Calculated properties

CaPb$_{2}$F$_{6}$ (space group Immm), in the SrPb$_{2}$F$_{6}$ lattice by GGA-PBEsol -> lowest optical phonon at the zone centre (negative if imaginary) 45.03 cm⁻¹, mean electronic relative permittivity 3.022, long-wavelength refractive index (mean over directions) 1.738